r2SCAN+U+rVV10 gives Cs₃RbMn₂I₈ (space group P-3m1) an electrons per atom (filled shells, I 5p) of 5.7 and a band centre from the valence band top (filled shells, I 5p) of -1.15 eV.

DFT-r2SCAN predicts that Na₃Zn₂SbO₆ (space group C2/m) has a nearest neighbours (Sb–O) of 2.01 Å, a nearest neighbours (Zn–O) of 2.14 Å and a nearest neighbours (Na–O) of 2.34 Å.

r2SCAN+rVV10 predicts that Li₂Sr₂Ca₂Ge₂Te₄Se₃ (space group Cm) has a density of 4.68 g/cm³, an energy above competing phases of 58 meV/atom and a cohesive energy of 3.93 eV/atom.

DFT-r2SCAN predicts that Ca₂VPt₇P₃ (space group I-4m2) has a nearest neighbours (Pt–P) of 2.28 Å, a nearest neighbours (Pt–Pt) of 2.79 Å, a nearest neighbours (V–Pt) of 2.79 Å and a nearest neighbours (Ca–P) of 3.02 Å.

DFT-r2SCAN gives Ti₄GaN₂ (space group Cmcm) a states at the Fermi level per eV per atom of its element (Ti 3d) of 0.69, a states at the Fermi level per eV per atom of its element (Ga 4s) of 0.005, a states at the Fermi level per eV per atom of its element (Ga 4p) of 0.12 and a states at the Fermi level per eV per atom of its element (N 2p) of 0.039.

r2SCAN+rVV10 predicts that RbAu₃S₂ (space group P-3m1) has a hole mass (in the ab plane) of 0.39 m_e and a hole mass (along c) of 1.2 m_e.

DFT-PBEsol gives K₂ScTlI₆ (space group R3) (remark: without LO-TO splitting) a top optical phonon of 191 cm-1.

r2SCAN+rVV10 predicts that Cd2SnGeP4 (space group I-4) has a density of 4.73 g/cm³, an energy above competing phases of 4 meV/atom and a cohesive energy of 3.20 eV/atom.

HSE06+SOC predicts that electrons in MgZnTe2 (space group P-4m2) has a Seebeck coefficient at 600 K (doping 1e+18 per cm³) of -362 μV/K, a Seebeck coefficient at 600 K (doping 1e+19 per cm³) of -185 μV/K and a Seebeck coefficient at 600 K (doping 1e+20 per cm³) of -101 μV/K.

r2SCAN+rVV10 predicts that AgMnInTe₃ (space group Cm) has a net moment of 0.0 μB/atom.

DFT-r2SCAN gives RbAgGaF₅ (space group Pmmm) an energy of formation of -2.5 eV/atom.

DFT-r2SCAN predicts that Mg2RhIn (space group P63/mmc) has a volume of 19 Å³/atom.